[r2SCAN] Zr4C3P in R-3m: distance to the convex hull = 16 meV atom⁻¹, cohesive energy E_c = 7.25 eV per atom, density of states at the Fermi energy = 0.15 per eV per atom, band value of the electronic specific heat coefficient = 2.80 mJ/(mol K²), crystallographic density D_x = 6.24 g/cm³
[r2SCAN] CaMg4Au2 in P42/mnm: distance to the convex hull = 19 meV atom⁻¹, cohesive energy E_c = 2.78 eV per atom, density of states at the Fermi energy = 0.38 per eV per atom, band value of the electronic specific heat coefficient = 6.30 mJ/(mol K²), crystallographic density D_x = 5.75 g/cm³, ΔE_f with SOC = -0.537 eV per atom
[r2SCAN] BaSr2Au2 in P21/m: distance to the convex hull = 27 meV atom⁻¹, cohesive energy E_c = 3.15 eV per atom, density of states at the Fermi energy = 0.64 per eV per atom, band value of the electronic specific heat coefficient = 7.50 mJ/(mol K²), crystallographic density D_x = 6.48 g/cm³, ΔE_f with SOC = -0.659 eV per atom
[r2SCAN] Zr5NiZn4 in P4/mmm: distance to the convex hull = 40 meV atom⁻¹, cohesive energy E_c = 4.21 eV per atom, density of states at the Fermi energy = 0.42 per eV per atom, band value of the electronic specific heat coefficient = 10.0 mJ/(mol K²), crystallographic density D_x = 7.17 g/cm³
[r2SCAN] ScHfAu4 in C2/m: distance to the convex hull = 0.0 meV atom⁻¹, cohesive energy E_c = 4.78 eV per atom, density of states at the Fermi energy = 0.18 per eV per atom, band value of the electronic specific heat coefficient = 2.52 mJ/(mol K²), crystallographic density D_x = 15.29 g/cm³, ΔE_f with SOC = -0.797 eV per atom
[r2SCAN] Zr6AsS2 in Pnnm: distance to the convex hull = 0.0 meV atom⁻¹, cohesive energy E_c = 5.97 eV per atom, density of states at the Fermi energy = 0.65 per eV per atom, band value of the electronic specific heat coefficient = 13.86 mJ/(mol K²), crystallographic density D_x = 6.59 g/cm³
[r2SCAN+rVV10] HfVTe4 in C2/m: distance to the convex hull = 71 meV atom⁻¹, cohesive energy E_c = 4.30 eV per atom, density of states at the Fermi energy = 0.40 per eV per atom, band value of the electronic specific heat coefficient = 5.64 mJ/(mol K²), crystallographic density D_x = 7.21 g/cm³, ΔE_f with SOC = -0.696 eV per atom
[r2SCAN+rVV10] Sr2MnGaTe5 in Cmc21: distance to the convex hull = 70 meV atom⁻¹, cohesive energy E_c = 3.63 eV per atom, density of states at the Fermi energy = 0.16 per eV per atom, band value of the electronic specific heat coefficient = 3.33 mJ/(mol K²), crystallographic density D_x = 5.43 g/cm³, ΔE_f with SOC = -1.077 eV per atom